Calculated properties

## Li4CrReO6 in C2
r2SCAN+U results
E_hull: 42 meV per atom
mass per unit volume: 5.63 g/cm^3
ΔE_f with SOC: -2.180 eV atom⁻¹

## C21H12Cl2N2O3 in P-1, #2
r2SCAN+rVV10 results
E_hull: 315 meV per atom
cohesive energy: 5.38 eV atom⁻¹
mass per unit volume: 1.64 g/cm^3

## RbK2US4 in P2/m
r2SCAN+rVV10 results
E_hull: 52 meV per atom
cohesive energy: 4.20 eV atom⁻¹
mass per unit volume: 3.77 g/cm^3
ΔE_f with SOC: -1.583 eV atom⁻¹

## C16H17N3O4 in P-1, #2
r2SCAN+rVV10 results
E_hull: 289 meV per atom
cohesive energy: 4.87 eV atom⁻¹
mass per unit volume: 1.46 g/cm^3

## NpIn3F7 in Cm, #8
r2SCAN+U results
E_hull: 160 meV per atom
mass per unit volume: 5.07 g/cm^3

## NpIBrF in R3m
r2SCAN+rVV10 results
E_hull: 0.0 meV per atom
cohesive energy: 4.74 eV atom⁻¹
mass per unit volume: 6.85 g/cm^3
ΔE_f with SOC: -2.486 eV atom⁻¹

## Ba2V4Te3O18 in C2/c
DFT-r2SCAN results
E_hull: 0.0 meV per atom
cohesive energy: 5.25 eV atom⁻¹
mass per unit volume: 4.62 g/cm^3
ΔE_f with SOC: -2.252 eV atom⁻¹

## Mn2VI6 in C2/m
r2SCAN+U+rVV10 results
E_hull: 0.0 meV per atom
mass per unit volume: 5.06 g/cm^3
ΔE_f with SOC: -0.805 eV atom⁻¹

## 6H-MnSrO3
r2SCAN+U results
E_hull: 7 meV per atom
mass per unit volume: 5.56 g/cm^3

## CoYRbCl6 in C2, #5
r2SCAN+U+rVV10 results
E_hull: 42 meV per atom
mass per unit volume: 2.74 g/cm^3

## SiHTe in C2/m, #12
r2SCAN+rVV10 results
E_hull: 54 meV per atom
cohesive energy: 3.22 eV atom⁻¹
mass per unit volume: 3.20 g/cm^3
ΔE_f with SOC: 0.003 eV atom⁻¹

## CuMo2O7 in P2/c
r2SCAN+U results
E_hull: 58 meV per atom
mass per unit volume: 4.00 g/cm^3

## Li2HfZrIr2Ge2 in P-4m2
DFT-r2SCAN results
E_hull: 0.0 meV per atom
cohesive energy: 5.47 eV atom⁻¹
mass per unit volume: 11.14 g/cm^3
ΔE_f with SOC: -0.812 eV atom⁻¹

## Cs2RbIrO6 in Fm-3m
DFT-r2SCAN results
E_hull: 66 meV per atom
cohesive energy: 3.75 eV atom⁻¹
mass per unit volume: 5.50 g/cm^3
ΔE_f with SOC: -1.125 eV atom⁻¹

## TiFrSe2 in C2/c, #15
r2SCAN+rVV10 results
E_hull: 0.0 meV per atom
mass per unit volume: 5.00 g/cm^3
ΔE_f with SOC: -1.438 eV atom⁻¹

## ordered Cs0.5Li0.5F in C2/c, #15
DFT-r2SCAN results
E_hull: 0.0 meV per atom
cohesive energy: 4.02 eV atom⁻¹
mass per unit volume: 4.17 g/cm^3

## Pb2Na7KO7 in P2_1/c, #14
DFT-r2SCAN results
E_hull: 2 meV per atom
cohesive energy: 3.43 eV atom⁻¹
mass per unit volume: 4.38 g/cm^3
ΔE_f with SOC: -1.411 eV atom⁻¹

## MgCuSi2O6 in C2/c, #15
DFT-r2SCAN results
E_hull: 64 meV per atom
cohesive energy: 5.73 eV atom⁻¹
mass per unit volume: 3.87 g/cm^3

## palmierite-type Nb2Ba3O8 in R-3m, #166
DFT-r2SCAN results
E_hull: 24 meV per atom
cohesive energy: 6.37 eV atom⁻¹
mass per unit volume: 5.32 g/cm^3

## Bi2AcLi2Cs in P-3m1, #164
r2SCAN+rVV10 results
E_hull: 0.0 meV per atom
cohesive energy: 3.01 eV atom⁻¹
mass per unit volume: 6.29 g/cm^3
ΔE_f with SOC: -0.838 eV atom⁻¹

## Cd3CeAs3 in Cmcm, #63
r2SCAN+rVV10 results
E_hull: 0.0 meV per atom
cohesive energy: 3.13 eV atom⁻¹
mass per unit volume: 6.50 g/cm^3

## HfAg2Cl6 in P-31m, #162
r2SCAN+rVV10 results
E_hull: 19 meV per atom
cohesive energy: 3.82 eV atom⁻¹
mass per unit volume: 4.47 g/cm^3
ΔE_f with SOC: -1.493 eV atom⁻¹

## TlRbAs2O6 in C2/c, #15
DFT-r2SCAN results
E_hull: 25 meV per atom
cohesive energy: 4.00 eV atom⁻¹
mass per unit volume: 4.99 g/cm^3
ΔE_f with SOC: -1.414 eV atom⁻¹

## HfCrF6 in I4/mmm, #139
r2SCAN+U results
E_hull: 34 meV per atom
mass per unit volume: 4.14 g/cm^3
ΔE_f with SOC: -3.536 eV atom⁻¹